DFT results

At the r2SCAN level, Cu2Hf3Zn9 (Immm, #71) shows an energy above the convex hull of 30 meV atom⁻¹, a cohesive energy of the solid of 3.07 eV/atom, an electronic DOS g(EF) of 0.41 per eV per atom, an unrenormalized Sommerfeld coefficient γ0 of 13.7 mJ/(mol K²), a calculated density of 9.81 g cm⁻³ and a ΔHf (incl. SOC) of -0.203 eV/atom.